Simulation summary

compound & space group & method & remark & result \\
\hline
SrC$_{2}$N$_{2}$Se$_{2}$ & C2/c, monoclinic & PET-OMAD-S (machine-learned potential) & - & conventional cell volume 562.5 Å³; number of formula units Z 4 \\
Au2PdCuIn2 & P-4m2 & DFT-PBEsol & - & unit cell volume (6 atoms) 117.6 Å³ \\
Ba4SnTe5 & I4 & DFT-HSE06 & - & cell volume V 838.8 Å³; number of formula units Z 2 \\
Co$_{15}$Cr(TeO$_{3}$)$_{8}$F$_{16}$ & P1, triclinic & r2SCAN+U & - & volume of the conventional unit cell (64 atoms) 809.6 Å³ \\
CdPO$_{3}$ & R3, rhombohedral & PBE+D3(BJ) & - & conventional cell volume (hexagonal axes, 30 atoms) 505.7 Å³ \\
Te$_{3}$Se$_{5}$ & Pm$\bar{3}$m, cubic & PET-OMAD-S (machine-learned potential) & - & unit cell volume (Z = 1) 200.2 Å³; volume per atom 25.03 Å³ \\
KTaO3 & R3m & DFT-r2SCAN & - & conventional cell volume (hexagonal axes, Z = 3) 190.6 Å³; volume per atom 12.71 Å³ \\
SrMgGa$_{4}$ & P6/mmm, hexagonal & DFT-r2SCAN & - & cell volume (Z = 1) 127.7 Å³ \\
HfO$_{2}$ & I4/m, tetragonal & PBE0 & - & conventional cell volume (Z = 24) 1219 Å³ \\
K2PaUS6 & P4/mmm & r2SCAN+rVV10 & - & unit-cell volume 280.7 Å³; number of atoms in the cell 10; volume per atom 28.07 Å³ \\
Mn3S4 & C2/m & DFT-r2SCAN & - & cell volume (14 atoms) 253.1 Å³ \\
CsVCl$_{3}$ & P6$_{3}$/mmc, hexagonal & N12 & doubtful: the run may have ended in a false, metastable or unconverged electronic or spin state & unit cell volume (Z = 2) 268.1 Å³ \\